Simulation summary

Task: estimate the EAM (force field) result for Ag4 Au2 Cu1 in Immm, orthorhombic.
Answer: unit cell volume (14 atoms) 227.3 Å³ and volume per atom 16.23 Å³

Task: estimate the PET-MAD-S 1.6 (machine-learned potential) result for Mg14 Sb1 Sn1 in Amm2, orthorhombic (remark: doubtful: it relaxed to a cell whose proportions differ from the given one's by over 8%).
Answer: cell volume (32 atoms) 732.0 Å³ and volume per atom 22.88 Å³